Calculated properties

1. K2PdH4 (I4/mmm), electrons: HSE06+SOC highest power factor over relaxation time (with a coefficient of at least 100 microvolt per K, 300 K) 4.1 ×10¹⁰ W/(m K² s), highest power factor over relaxation time (with a coefficient of at least 100 microvolt per K, 600 K) 19 ×10¹⁰ W/(m K² s)